Simulation summary

With r²SCAN, we obtain for intermetallic Ag5Ga4 (space group Immm) a bare conduction-electron plasma energy Ep of 6.89 eV, a lowest principal unscreened plasma frequency of 5.92 eV, a lowest plasmon frequency of 10.33 eV, a −ε1/ε2 at 633 nm of 1.4, a solar absorptivity of the opaque material of 19 % and a T_vis of a 10 nm film of 18 %. With r²SCAN, we obtain for intermetallic Ba2Au4In3Ga (space group P-4m2) a bare conduction-electron plasma energy Ep of 4.41 eV, a lowest principal unscreened plasma frequency of 3.35 eV, a lowest plasmon frequency of 9.93 eV, a −ε1/ε2 at 633 nm of 0.78, a solar absorptivity of the opaque material of 33 % and a T_vis of a 10 nm film of 30 %. With r²SCAN, we obtain for intermetallic LaScZn2 (space group P4/mmm) a bare conduction-electron plasma energy Ep of 3.78 eV, a lowest principal unscreened plasma frequency of 3.12 eV, a lowest plasmon frequency of 12.23 eV, a −ε1/ε2 at 633 nm of 0.01, a solar absorptivity of the opaque material of 41 % and a T_vis of a 10 nm film of 22 %. With r²SCAN, we obtain for ordered TiIn0.2Al0.8 (space group P4/mmm) a bare conduction-electron plasma energy Ep of 4.22 eV, a lowest principal unscreened plasma frequency of 2.41 eV, a lowest plasmon frequency of 16.22 eV, a solar absorptivity of the opaque material of 44 %, a T_vis of a 10 nm film of 26 % and a hyperbolic window width of 0.00 eV.